At the PBEsol level, the $\mathrm{Al_{Ni}}^{0}$ defect in AlNiRuTi (F$\bar{4}$3m, No. 216) (supercell size: 32 atoms) shows an average DOS within approximately ±0.4 eV of the Fermi level of 0.678 states/eV per atom.
At the HSE06 level, Zn substituting for Al (8-fold site) in Y3ScAl4 (P4/mmm) (1 in 16) shows an average DOS within approximately ±0.4 eV of the Fermi level of 0.340 states/eV per atom.
According to r2SCAN, Al$_2$Au$_4$ScMg (R$\bar{3}$m, No. 166) has an average DOS within approximately ±0.4 eV of the Fermi level of 0.372 states/eV per atom.
According to HSE06, Pd8SbP2 (C2/m) has an average DOS within approximately ±0.4 eV of the Fermi level of 0.291 states/eV per atom.
According to HSE06, Mo$_{20}$Nb$_{11}$Zr (I4/mmm, No. 139) has an average DOS within approximately ±0.4 eV of the Fermi level of 0.506 states/eV per atom.
At the r2SCAN level, niobium carbide (P$\bar{6}$m2, No. 187) shows an average DOS within approximately ±0.4 eV of the Fermi level of 0.719 states/eV per atom.
According to HSE06, VTa$_2$C$_2$Si (I4mm, No. 107) has an average DOS within approximately ±0.4 eV of the Fermi level of 0.286 states/eV per atom.
At the HSE06 level, the $\mathrm{S_{N}}$ defect (site 2 of 3) in TiZr$_2$Hf$_3$N$_6$ (P$\bar{3}$m1, No. 164) (1/24 substitution) shows an average DOS within approximately ±0.4 eV of the Fermi level of 0.260 states/eV per atom.
At the r²SCAN-L level, ZrTiNb4Cd2 (P-4m2) (1 + 1 superlattice) shows an average DOS within approximately ±0.4 eV of the Fermi level of 1.208 states/eV per atom.
According to OFR2, Cu$_6$YO$_8$ (Fm$\bar{3}$m, No. 225) has an average DOS within approximately ±0.4 eV of the Fermi level of 0.439 states/eV per atom.
At the SCAN+rVV10 level, AlTa$_3$C$_2$ (P6$_3$/mmc, No. 194) shows an average DOS within approximately ±0.4 eV of the Fermi level of 0.178 states/eV per atom.
At the LDA (VWN) level, A15 IrNb$_3$ shows an average DOS within approximately ±0.4 eV of the Fermi level of 0.792 states/eV per atom.
At the v2-sregTM level, C$_3$H$_6$N$_{10}$Te$_3$ (P1, No. 1) (under 2 GPa) shows an average DOS within approximately ±0.4 eV of the Fermi level of 0.136 states/eV per atom.
At the r²SCAN+SOC level, FeIr3 (Fmmm) shows an average DOS within approximately ±0.4 eV of the Fermi level of 0.739 states/eV per atom, a maximum atom-resolved spin moment of 3.108 μB and a largest orbital moment magnitude on any atom of 0.066 μB.
According to r2SCAN, Al$_4$Co$_4$TaTi$_3$ (Pmm2, No. 25) has an average DOS within approximately ±0.4 eV of the Fermi level of 0.922 states/eV per atom.
According to PBEsol, Al$_2$Ni$_3$Ta (P4/mmm, No. 123) has an average DOS within approximately ±0.4 eV of the Fermi level of 0.658 states/eV per atom.
According to HSE06, Ga$_4$Fe$_4$SiGe (C2/m, No. 12) (remark: not the ground state) has an average DOS within approximately ±0.4 eV of the Fermi level of 0.320 states/eV per atom, a spin polarization ratio near the Fermi energy of -4.43 % and a maximum atom-resolved spin moment of 2.790 μB.
According to TASK, Cd$_4$Pt$_2$Y$_3$ (C2/m, No. 12) has an average DOS within approximately ±0.4 eV of the Fermi level of 0.386 states/eV per atom.
According to PBEsol, Bi$_2$CuY$_6$ (P31m, No. 157) (remark: doubtful: two programs disagree under PBEsol) has an average DOS within approximately ±0.4 eV of the Fermi level of 1.210 states/eV per atom.
At the r²SCAN+SOC level, a neutral Pd interstitial in Ca2Pd9Sb4 (P-3m1) (45-atom cell) shows an average DOS within approximately ±0.4 eV of the Fermi level of 0.458 states/eV per atom.
According to SCAN, AuLi2 (Pnma) has an average DOS within approximately ±0.4 eV of the Fermi level of 0.296 states/eV per atom.
At the PBEsol level, Al substituting for Fe (site 2 of 3) in FeGa (R-3m) (1 in 13) shows an average DOS within approximately ±0.4 eV of the Fermi level of 0.701 states/eV per atom, a spin polarization ratio near the Fermi energy of -36.06 %, a net spin magnetic moment per cell of 20.83 μB and a maximum atom-resolved spin moment of 2.217 μB.
According to PBEsol, Y$_4$Si$_3$Ge (Cm, No. 8) has an average DOS within approximately ±0.4 eV of the Fermi level of 0.531 states/eV per atom, a highest phonon frequency at q = 0 for the cell used in the calculation of 339.4 cm-1 and a formation energy referenced to the Cmcm phases of YSi and YGe of 3.673 meV atom⁻¹.
According to rMS-RPBEl, GaAl$_2$PN$_2$ (C2, No. 5) has an average DOS within approximately ±0.4 eV of the Fermi level of 0.106 states/eV per atom.
According to GFN1-xTB (tight binding), AuCuAgI$_4$ (C2, No. 5) has an average DOS within approximately ±0.4 eV of the Fermi level of 1.182 states/eV per atom.
At the r2SCAN level, ZnIr$_3$V$_2$ (P4/mmm, No. 123) shows an average DOS within approximately ±0.4 eV of the Fermi level of 0.806 states/eV per atom.
According to r2SCAN, Co$_{10}$VTa$_5$ (Immm, No. 71) (remark: doubtful: it relaxed to a cell whose proportions differ from the given one's by over 8%) has an average DOS within approximately ±0.4 eV of the Fermi level of 0.562 states/eV per atom, a spin polarization ratio near the Fermi energy of 38.27 % and a maximum atom-resolved spin moment of 1.629 μB.
According to PBEsol, Ni$_2$RhCr (F222, No. 22) has an average DOS within approximately ±0.4 eV of the Fermi level of 1.238 states/eV per atom and a maximum atom-resolved spin moment of 1.353 μB.
At the r²SCAN+SOC level, Mo$_8$W (I4/mmm, No. 139) shows an average DOS within approximately ±0.4 eV of the Fermi level of 0.574 states/eV per atom.
At the vdW-DF2 level, V$_4$Se$_3$S$_5$ (Cm, No. 8) shows an average DOS within approximately ±0.4 eV of the Fermi level of 0.662 states/eV per atom, a spin polarization ratio near the Fermi energy of 37.68 % and a maximum atom-resolved spin moment of 0.998 μB.
According to rVV10, a neutral Mo vacancy (next to 6 Te) in TaMoSe2Te2 (P3m1) (36-atom cell) has an average DOS within approximately ±0.4 eV of the Fermi level of 0.658 states/eV per atom and a spin polarization ratio near the Fermi energy of -0.88 %.
At the BEEF-vdW level, AlZn$_2$Ti$_5$ (I4/mmm, No. 139) shows an average DOS within approximately ±0.4 eV of the Fermi level of 1.060 states/eV per atom.